Calculations on Ge2Sn3S4Se6 in #156 with HSE06+D3(BJ) yield a conventional cell volume of 332.8 Å³ and a number of formula units Z of 1. With rev-vdW-DF2, we obtain for ZnH2 in Cmce a volume of the unit cell of 116.4 Å³ and a number of formula units Z of 4. With r²SCAN, we obtain for MgLi2SiSe4 in I-42m a cell volume V (Z = 2) of 373.5 Å³. With rev-vdW-DF2, we obtain for Pb2OSe in #115 a unit-cell volume of 95.74 Å³ and a number of formula units Z of 1. Calculations on the Ta-W compound Ta5W in #65 with PET-OMat-S (machine-learned potential) yield a unit cell volume (Z = 2) of 214.4 Å³. Calculations on the cobalt silver silicide CoAgSi2 in #31 with r²SCAN yield a unit cell volume (Z = 2) of 119.1 Å³. Calculations on AgBr in F-43m with r²SCAN yield a cell volume V of 243.6 Å³ and a number of formula units Z of 4. Calculations on the potassium manganese vanadium oxide KMnVO4 in #148 with r²SCAN+U yield a volume of the unit cell (hexagonal axes) of 669.9 Å³ and a number of atoms in the cell of 42.